First-principles data

Li2ZnSnS4 (space group Pc) by G₀W₀@r2SCAN, before the exciton -> theoretical fundamental gap from G0W0 without electron–hole interaction 3.97 eV